Calculated properties

SrGa₂Ge₂O₈ (P2₁/c, #14), Sb_Ge center, site 4e at 0.44 0.7 0.06
functional: r2SCAN with HSE06 band edges
ZPL energy for hole capture by the 0 charge state: 3.49 eV
lattice reorganization energy λ (h⁺ capture, initial q = 0): 1.77 eV
mean phonon energy ħω for hole capture at q = 0: 51 meV
lower-bound estimate of the Huang–Rhys parameter S for hole trapping in charge state 0: 34.7
classical barrier for nonradiative hole capture in charge state 0: 0.42 eV
E_em (radiative h⁺ capture, initial charge 0): 1.72 eV

Al₈SbAs₇ (F-43m, #216), Cr_Al center, site 16e at 0.13 0.13 0.13
functional: HSE06
ZPL energy for hole capture by the -1 charge state: 1.02 eV
lattice reorganization energy λ (h⁺ capture, initial q = -1): 0.14 eV
mean phonon energy ħω for hole capture at q = -1: 34 meV
lower-bound estimate of the Huang–Rhys parameter S for hole trapping in charge state -1: 4.2
classical barrier for nonradiative hole capture in charge state -1: 1.33 eV
E_em (radiative h⁺ capture, initial charge -1): 0.88 eV